At the HSE06 level, Hg2SeTe (I212121) (remark: doubtful: it includes the strain energy of another functional's geometry) shows an energy difference ΔE with respect to the P4̄m2 arrangement having 33% dissimilar-atom pairs of -1.970 meV/atom.